1. CrFe14Si [Cmmm]: r2SCAN meta-GGA volume of the conventional unit cell (Z = 2) 375.4 Å³, volume per atom 11.73 Å³
2. InGaAl2N4 [Cm]: MACE-MPA-0 (machine-learned potential) volume of the conventional unit cell 193.0 Å³, number of atoms in the cell 16, volume per atom 12.06 Å³
3. FePtSb2Te2 [P2_1]: r2SCAN meta-GGA volume of the conventional unit cell (Z = 2) 261.0 Å³, volume per atom 21.75 Å³
4. TaTiGe2 [P2/m]: optB88-vdW volume of the conventional unit cell (4 atoms) 67.12 Å³
5. cubic SrZrO3 [Pm-3m]: RPBE volume of the conventional unit cell 73.99 Å³, number of formula units Z 1, volume per atom 14.80 Å³
6. RbK3Na4S4 [I4mm]: DFT (PBEsol) volume of the conventional unit cell 620.0 Å³, number of formula units Z 2
7. diamond-cubic Ge [Fd-3m]: r2SCAN meta-GGA volume of the conventional unit cell 183.5 Å³, number of atoms in the cell 8
8. KTa6Ni30Cu6Te6 [Cmmm]: r2SCAN+rVV10 volume of the conventional unit cell 1480 Å³, number of atoms in the cell 98
9. Al2TeSe [R3m]: rev-vdW-DF2 volume of the conventional unit cell (hexagonal axes, 12 atoms) 341.3 Å³
10. LaCoZn2 [Cmcm]: r2SCAN meta-GGA volume of the conventional unit cell (Z = 4) 297.0 Å³
11. HgZnTe2 [I-42d]: r2SCAN+rVV10 volume of the conventional unit cell (16 atoms) 498.4 Å³, volume per atom 31.15 Å³
12. Mg4HgCd3 [I4/mmm]: r2SCAN meta-GGA volume of the conventional unit cell 331.7 Å³, number of formula units Z 2, volume per atom 20.73 Å³
13. Ba2CeMnO5 [Pnma]: HSE06 hybrid DFT volume of the conventional unit cell 615.6 Å³, number of formula units Z 4
14. Ra2LaOsO6 [Pc]: r2SCAN meta-GGA volume of the conventional unit cell (20 atoms) 339.2 Å³
15. NaBiS2 [R-3m]: DFT (PBE) volume of the conventional unit cell (hexagonal axes, 12 atoms) 293.5 Å³
16. GaAlAs2 [Cm]: r2SCAN+D3(BJ) volume of the conventional unit cell 540.1 Å³, number of formula units Z 6
17. Ta2AsP [Imm2]: DFT (PBEsol) volume of the conventional unit cell (8 atoms) 130.1 Å³
18. LaC8 [P6/mmm]: DFT (PBEsol) volume of the conventional unit cell (9 atoms) 100.2 Å³
19. Ruddlesden–Popper Ca3Mn2O7 [Cmc2_1]: DFT (PBEsol) volume of the conventional unit cell (Z = 4) 526.3 Å³
20. Sn2S3Se [Pmn2_1]: PBE+D3(BJ) volume of the conventional unit cell 279.9 Å³, number of formula units Z 2, volume per atom 23.33 Å³
21. Zr2TiNiPd3As4 [Pm]: r2SCAN meta-GGA volume of the conventional unit cell (Z = 1) 190.6 Å³
22. Hg2Zn4TeSSe4 [C2]: PET-OMat-S+D3(BJ) (machine-learned potential) volume of the conventional unit cell 601.9 Å³, number of formula units Z 2
23. In4NP3 [Amm2]: GFN1-xTB (tight binding) volume of the conventional unit cell 389.6 Å³, number of atoms in the cell 16
24. MnCo2ZnF8 [Pm]: LDA+U (remark: doubtful: the cell isn't fully relaxed) volume of the conventional unit cell 132.2 Å³, number of formula units Z 1